{"compound": "tetragonal ZrO2", "space_group": "P42/nmc", "method": "DFT-r2SCAN", "shear modulus [GPa]": 70.7, "elastic modulus [GPa]": 188, "experimental value": "Young's modulus = 200 GPa (tetragonal, ceramic); ZrO2 (monoclinic, P21/c): shear modulus = 96.5 GPa"}
{"compound": "rhombohedral Ba2Sr(PO4)2", "space_group": "R-3m", "method": "DFT-r2SCAN", "shear modulus [GPa]": 39, "elastic modulus [GPa]": 101}
{"compound": "rhombohedral Sn3Sb4", "space_group": "R-3m", "method": "r2SCAN+rVV10", "shear modulus [GPa]": 27, "elastic modulus [GPa]": 68}
{"compound": "tetragonal ordered Ba0.5Sr2.5Mg2", "space_group": "P4/mmm", "method": "DFT-r2SCAN", "shear modulus [GPa]": 10.7, "elastic modulus [GPa]": 26.4, "Poisson ratio (ν)": 0.23, "density [g/cm^3]": 2.66, "bulk modulus (K) [GPa]": 16.4, "universal anisotropy index A^U": 0.76}
{"compound": "Ti3Se4", "space_group": "P63/m", "method": "DFT-r2SCAN", "shear modulus [GPa]": 41.2, "elastic modulus [GPa]": 99.3, "Poisson ratio (ν)": 0.21, "density [g/cm^3]": 5.00, "bulk modulus (K) [GPa]": 56.4, "universal anisotropy index A^U": 0.26}
{"compound": "tetragonal Ag3Cu2F7", "space_group": "I4/mmm", "method": "DFT-r2SCAN", "shear modulus [GPa]": 10.9, "elastic modulus [GPa]": 31.3, "Poisson ratio (ν)": 0.44, "density [g/cm^3]": 6.20, "bulk modulus (K) [GPa]": 80.7, "universal anisotropy index A^U": 1.7}
{"compound": "Heusler Ni2MnSn", "space_group": "Fm-3m", "method": "DFT-r2SCAN", "shear modulus [GPa]": 46.4, "elastic modulus [GPa]": 126, "Poisson ratio (ν)": 0.36, "density [g/cm^3]": 8.86, "bulk modulus (K) [GPa]": 153, "universal anisotropy index A^U": 5.1}
{"compound": "trigonal Sr2Ca3Mg4", "space_group": "P-3m1", "method": "DFT-r2SCAN", "shear modulus [GPa]": 9.6, "elastic modulus [GPa]": 25.2, "Poisson ratio (ν)": 0.31, "density [g/cm^3]": 2.05, "bulk modulus (K) [GPa]": 22.0, "universal anisotropy index A^U": 6.8}
{"compound": "Sc6ON2", "space_group": "P-3m1", "method": "DFT-r2SCAN", "shear modulus [GPa]": 49, "elastic modulus [GPa]": 127}
{"compound": "tetragonal BaPd2In2Ga", "space_group": "P4/mmm", "method": "DFT-r2SCAN", "shear modulus [GPa]": 26.5, "elastic modulus [GPa]": 69.5, "Poisson ratio (ν)": 0.31, "density [g/cm^3]": 7.38, "bulk modulus (K) [GPa]": 58.1, "universal anisotropy index A^U": 4.4}
{"compound": "hexagonal FePt3O8", "space_group": "P63mc", "method": "DFT-r2SCAN", "shear modulus [GPa]": 63.0, "elastic modulus [GPa]": 162, "Poisson ratio (ν)": 0.29, "density [g/cm^3]": 9.09, "bulk modulus (K) [GPa]": 114, "universal anisotropy index A^U": 0.69}
{"compound": "monoclinic LaGd7Nb8O32", "space_group": "C2", "method": "DFT-r2SCAN", "shear modulus [GPa]": 57, "elastic modulus [GPa]": 150}
{"compound": "monoclinic LaNi2In2", "space_group": "C2/m", "method": "DFT-r2SCAN", "shear modulus [GPa]": 31.9, "elastic modulus [GPa]": 84.9, "Poisson ratio (ν)": 0.33, "density [g/cm^3]": 7.86, "bulk modulus (K) [GPa]": 82.6, "universal anisotropy index A^U": 0.72}
{"compound": "tetragonal Ca2PdAu3Ga4", "space_group": "P-4m2", "method": "DFT-r2SCAN", "shear modulus [GPa]": 24.2, "elastic modulus [GPa]": 66.5, "Poisson ratio (ν)": 0.37, "density [g/cm^3]": 8.86, "bulk modulus (K) [GPa]": 85.4, "universal anisotropy index A^U": 0.32}
{"compound": "hexagonal Zr6AgTe2", "space_group": "P-62m", "method": "DFT-r2SCAN", "shear modulus [GPa]": 51.1, "elastic modulus [GPa]": 134, "Poisson ratio (ν)": 0.31, "density [g/cm^3]": 7.54, "bulk modulus (K) [GPa]": 116, "universal anisotropy index A^U": 0.06}
{"compound": "Sr3LaNi2O8", "space_group": "Amm2", "method": "r2SCAN+U", "shear modulus [GPa]": 77.8, "elastic modulus [GPa]": 196, "Poisson ratio (ν)": 0.26, "density [g/cm^3]": 5.98, "bulk modulus (K) [GPa]": 134, "universal anisotropy index A^U": 0.09}
{"compound": "tetragonal Mg4IrPd3", "space_group": "P4/mmm", "method": "DFT-r2SCAN", "shear modulus [GPa]": 52.4, "elastic modulus [GPa]": 137, "Poisson ratio (ν)": 0.30, "density [g/cm^3]": 8.24, "bulk modulus (K) [GPa]": 117, "universal anisotropy index A^U": 0.95}
{"compound": "Cu3NbSeS3", "space_group": "R3m", "method": "DFT-r2SCAN", "shear modulus [GPa]": 27.1, "elastic modulus [GPa]": 67.0, "Poisson ratio (ν)": 0.24, "density [g/cm^3]": 4.51, "bulk modulus (K) [GPa]": 42.2, "universal anisotropy index A^U": 0.56}
{"compound": "monoclinic FeCo2", "space_group": "C2/m", "method": "DFT-r2SCAN", "shear modulus [GPa]": 113, "elastic modulus [GPa]": 286, "Poisson ratio (ν)": 0.26, "density [g/cm^3]": 8.55, "bulk modulus (K) [GPa]": 200, "universal anisotropy index A^U": 0.67}
{"compound": "triclinic MgZr(PO4)2·4H2O", "space_group": "P-1", "method": "r2SCAN+rVV10", "shear modulus [GPa]": 32, "elastic modulus [GPa]": 76}
{"compound": "Pd5AuAs", "space_group": "P4/mmm", "method": "DFT-r2SCAN", "shear modulus [GPa]": 47.7, "elastic modulus [GPa]": 130, "Poisson ratio (ν)": 0.37, "density [g/cm^3]": 11.9, "bulk modulus (K) [GPa]": 163, "universal anisotropy index A^U": 0.26}
{"compound": "tetragonal ordered PtSe0.5S0.5", "space_group": "P42/mcm", "method": "r2SCAN+rVV10", "shear modulus [GPa]": 28, "elastic modulus [GPa]": 79}
{"compound": "orthorhombic Y5In2Si", "space_group": "Pbam", "method": "DFT-r2SCAN", "shear modulus [GPa]": 25.8, "elastic modulus [GPa]": 66.0, "Poisson ratio (ν)": 0.28, "density [g/cm^3]": 5.30, "bulk modulus (K) [GPa]": 40.3, "universal anisotropy index A^U": 6.5}
{"compound": "rhombohedral Hf3N", "space_group": "R-3c", "method": "DFT-r2SCAN", "shear modulus [GPa]": 87.7, "elastic modulus [GPa]": 223, "Poisson ratio (ν)": 0.27, "density [g/cm^3]": 13.2, "bulk modulus (K) [GPa]": 160, "universal anisotropy index A^U": 0.10}
{"compound": "tetragonal Sc2NbSi2", "space_group": "P4/mbm", "method": "DFT-r2SCAN", "shear modulus [GPa]": 86.9, "elastic modulus [GPa]": 209, "Poisson ratio (ν)": 0.20, "density [g/cm^3]": 4.38, "bulk modulus (K) [GPa]": 113, "universal anisotropy index A^U": 0.34}
{"compound": "Ba6RhO", "space_group": "P-31m", "method": "r2SCAN+rVV10", "shear modulus [GPa]": 4.8, "elastic modulus [GPa]": 12.6, "Poisson ratio (ν)": 0.33, "density [g/cm^3]": 4.23, "bulk modulus (K) [GPa]": 11.5, "universal anisotropy index A^U": 11}
{"compound": "cubic Ba3AlO", "space_group": "Pm-3m", "method": "r2SCAN+rVV10", "shear modulus [GPa]": 17.7, "elastic modulus [GPa]": 45.6, "Poisson ratio (ν)": 0.29, "density [g/cm^3]": 4.69, "bulk modulus (K) [GPa]": 36.6, "universal anisotropy index A^U": 0.20}
{"compound": "tetragonal NdMn12", "space_group": "I-4m2", "method": "DFT-r2SCAN", "shear modulus [GPa]": 57.6, "elastic modulus [GPa]": 133, "Poisson ratio (ν)": 0.16, "density [g/cm^3]": 6.27, "bulk modulus (K) [GPa]": 64.9, "universal anisotropy index A^U": 0.35}
{"compound": "Hf2GeAs3", "space_group": "P-4m2", "method": "DFT-r2SCAN", "shear modulus [GPa]": 56, "elastic modulus [GPa]": 144}
{"compound": "tetragonal SrLaPrCo2ThO8", "space_group": "P4mm", "method": "r2SCAN+U", "shear modulus [GPa]": 69, "elastic modulus [GPa]": 178}
{"compound": "triclinic ordered Cs1.5Rb0.5Te1.5S1.5", "space_group": "P1", "method": "r2SCAN+rVV10", "shear modulus [GPa]": 9, "elastic modulus [GPa]": 23}
{"compound": "hexagonal TiFePd6", "space_group": "P63/mmc", "method": "DFT-r2SCAN", "shear modulus [GPa]": 74, "elastic modulus [GPa]": 197}